## Mo2Hf2KRbCs2N8 (space group P21, #4)
DFT-HSE06 results
unit-cell volume: 651.8 Å³
number of atoms in the cell: 32

## PdCo2 (space group I4/mmm, #139)
MEAM (force field) results
unit cell volume: 73.77 Å³
number of formula units Z: 2

## RbBF4 (space group I-42m, #121)
DFT-r2SCAN results
volume of the conventional unit cell (Z = 2): 211.3 Å³
volume per atom: 17.61 Å³

## Yb2Al3Sn3 (space group Cmmm)
DFT-r2SCAN results
cell volume V (16 atoms): 349.8 Å³
volume per atom: 21.86 Å³

## zircon-type LuVO4 (space group I41/amd)
r²SCAN+U results
volume of the unit cell (24 atoms): 306.0 Å³

## CdSbAs (space group C2, #5)
r²SCAN+rVV10 results
unit cell volume (12 atoms): 335.2 Å³

## HfPt7Sr8Te8O48 (space group P312, #149)
r²SCANh results
cell volume (72 atoms): 1020 Å³
volume per atom: 14.16 Å³

## Li2Mg2O3 (space group P-3m1)
DFT-HSE06 results
unit cell volume: 61.11 Å³
number of atoms in the cell: 7
volume per atom: 8.730 Å³

## BiSbI2 (space group C2/m, #12)
r²SCAN+rVV10 results
unit cell volume: 628.6 Å³
number of formula units Z: 4

## ZrBa6S8 (space group Fm-3m, #225)
r²SCAN+rVV10 results
unit cell volume (60 atoms): 1962 Å³

## Ni2Cu2Au5 (space group Imm2, #44)
EAM (force field) results
volume of the unit cell: 263.9 Å³
number of atoms in the cell: 18

## Hg2KCsSb2 (space group P-3m1, #164)
r²SCAN+rVV10 results
conventional cell volume: 217.3 Å³
number of formula units Z: 1

## NiPdH2 (space group R-3m)
DFT-r2SCAN results
cell volume V (hexagonal axes, 12 atoms): 89.76 Å³

## Ta2ScLuO8 (space group P2, #3)
DFT-PBE results
unit cell volume: 147.7 Å³
number of formula units Z: 1

## Pb4Se2STe (space group Cm, #8)
DFT-r2SCAN results
cell volume: 480.2 Å³
number of formula units Z: 2
volume per atom: 30.01 Å³

## BiAlSr2O6 (space group I4/m, #87)
DFT-PBEsol results
volume of the conventional unit cell (20 atoms): 250.5 Å³